Calculations on Y2Au3In (Fmmm) with r2SCAN yield an In 5p orbital occupancy per atom of 2.6 and an occupied In 5p band centre relative to EF of -2.60 eV.
Calculations on intermetallic SrLa2YIr (P4/mmm, no. 123) with r2SCAN yield a La 5d orbital occupancy per atom of 2.3, an occupied La 5d band centre relative to EF of -1.76 eV, a La 4f orbital occupancy per atom of 0.2, an occupied La 4f band centre relative to EF of -1.96 eV, an Y 4d orbital occupancy per atom of 1.8 and an occupied Y 4d band centre relative to EF of -1.64 eV.
Calculations on SrZnOS (strontium zinc oxysulfide) (Cmc21, no. 36) with r2SCAN yield a Zn 3d orbital occupancy per atom of 9.9, a zinc 3d band centre (filled states only, valence band top at zero) of -5.15 eV, an O 2p orbital occupancy per atom of 5.4, an oxygen 2p band centre (filled states only, valence band top at zero) of -1.90 eV, a S 3p orbital occupancy per atom of 5.3 and a sulfur 3p band centre (filled states only, valence band top at zero) of -1.54 eV.
Calculations on CsTlGeO2Se (P-1) with r2SCAN+rVV10 yield a Ge 4s orbital occupancy per atom of 0.7, a germanium 4s band centre (filled states only, valence band top at zero) of -8.05 eV, a Ge 4p orbital occupancy per atom of 1.1, a germanium 4p band centre (filled states only, valence band top at zero) of -4.53 eV, an O 2p orbital occupancy per atom of 5.0 and an oxygen 2p band centre (filled states only, valence band top at zero) of -3.32 eV.
Calculations on CuFeRhS4 (P4122) with r2SCAN yield a Cu 3d orbital occupancy per atom of 9.6, a copper 3d band centre (filled states only, valence band top at zero) of -2.48 eV, a Fe 3d orbital occupancy per atom of 6.4, an iron 3d band centre (filled states only, valence band top at zero) of -3.13 eV, a Rh 4d orbital occupancy per atom of 7.8 and a rhodium 4d band centre (filled states only, valence band top at zero) of -2.92 eV.
Calculations on YIrBN (P4/nmm, no. 129) with r2SCAN yield an Y 4d orbital occupancy per atom of 1.6, an occupied Y 4d band centre relative to EF of -3.91 eV, an Ir 5d orbital occupancy per atom of 7.9, an occupied Ir 5d band centre relative to EF of -3.64 eV, a B 2p orbital occupancy per atom of 2.2 and an occupied B 2p band centre relative to EF of -5.26 eV.
With r2SCAN+rVV10, we obtain for Tl2Sn2S3 (thallium tin sulfide) (C2/c, no. 15) a S 3p orbital occupancy per atom of 4.6 and a sulfur 3p band centre (filled states only, valence band top at zero) of -2.69 eV.
Calculations on NpNiAsN (P4/nmm) with r2SCAN yield an As 4s orbital occupancy per atom of 1.6, an occupied As 4s band centre relative to EF of -11.85 eV, an As 4p orbital occupancy per atom of 3.6, an occupied As 4p band centre relative to EF of -4.05 eV, a N 2p orbital occupancy per atom of 3.6 and an occupied N 2p band centre relative to EF of -3.62 eV.